Calculated properties

tetragonal Pt2Ni (space group I41/amd), (0 0 1) surface, 11.4 Å film
functional: PBEsol+DMFT
linear specific heat coefficient γ: 27.201 mJ/(mol K²)

fluorite CdF2
functional: DFT-PBEsol
min. optical phonon freq. at Γ (imag. as negative): 217.9 cm⁻¹
αV/3 (300 K): 18.46 ppm/°C
macroscopic Grüneisen parameter at room temperature: 2.111
Cp(300 K): 69.72 J/(mol K)
S_298.15: 84.21 J/(mol K)
experiment: linear thermal expansion coefficient = 21 10⁻⁶/K (fluorite, 298 K), Grüneisen parameter = 2.447 (fluorite, 295 K), heat capacity = 66.99 J/(mol K) (fluorite, 295 K), standard entropy = 77.4 J/(mol K) (single crystal, 298 K)

orthorhombic HgCdTe2 (space group Pmn21)
functional: r2SCAN+rVV10
CV,m at 50 K: 57.6 J/(mol K)
CV,m at 100 K: 84.0 J/(mol K)
CV,m at 200 K: 95.2 J/(mol K)
CV,m at 298 K: 97.6 J/(mol K)
CV,m at 600 K: 99.2 J/(mol K)
CV,m at 1000 K: 99.6 J/(mol K)

tetragonal Cr5Al (space group P4/mmm)
functional: PBEsol+DMFT
linear specific heat coefficient γ: 34.542 mJ/(mol K²)

tetragonal V3P (space group P42/n)
functional: DFT (r2SCAN)
energy above the hull (EAH): 0.0 meV per atom
crystal binding energy relative to isolated atoms: 5.09 eV/atom
density of states at the Fermi level: 0.64 per eV per atom
unrenormalized Sommerfeld coefficient γ0: 6.08 mJ/(mol K²)
mass per unit volume: 5.99 g/cm3

amorphous As9Te40Se51 (at.%)
functional: r2SCAN+rVV10
remark: a learned potential made the glass
vibrational contribution to the entropy at room temperature: 5.68 k_B per atom
zero-point vibrational energy: 20.7 meV per atom

hexagonal AlV3C2N2 (space group P-6m2)
functional: PBEsol+DMFT
linear specific heat coefficient γ: 18.432 mJ/(mol K²)

tetragonal Ta2Pd (space group P4/nmm)
functional: PBEsol+DMFT
linear specific heat coefficient γ: 6.165 mJ/(mol K²)

GaV4S8 (space group F-43m)
functional: DFT (r2SCAN)
energy above the hull (EAH): 0.0 meV per atom
crystal binding energy relative to isolated atoms: 4.61 eV/atom
density of states at the Fermi level: 0.21 per eV per atom
unrenormalized Sommerfeld coefficient γ0: 6.5 mJ/(mol K²)
mass per unit volume: 3.85 g/cm3

monoclinic Pt3BBi (space group C2/m)
functional: DFT (r2SCAN)
energy above the hull (EAH): 74 meV per atom
crystal binding energy relative to isolated atoms: 5.31 eV/atom
density of states at the Fermi level: 0.43 per eV per atom
unrenormalized Sommerfeld coefficient γ0: 5.05 mJ/(mol K²)
mass per unit volume: 16.34 g/cm3
formation enthalpy with spin-orbit coupling: -0.133 eV/atom

tetragonal ScMgSn2 (space group P4/mmm)
functional: DFT (r2SCAN)
energy above the hull (EAH): 62 meV per atom
crystal binding energy relative to isolated atoms: 3.45 eV/atom
density of states at the Fermi level: 0.54 per eV per atom
unrenormalized Sommerfeld coefficient γ0: 5.08 mJ/(mol K²)
mass per unit volume: 5.61 g/cm3
formation enthalpy with spin-orbit coupling: -0.387 eV/atom

orthorhombic Ta6NbRu5 (space group Immm)
functional: DFT (r2SCAN)
energy above the hull (EAH): 25 meV per atom
crystal binding energy relative to isolated atoms: 7.51 eV/atom
density of states at the Fermi level: 0.69 per eV per atom
unrenormalized Sommerfeld coefficient γ0: 19.6 mJ/(mol K²)
mass per unit volume: 14.59 g/cm3
formation enthalpy with spin-orbit coupling: -0.382 eV/atom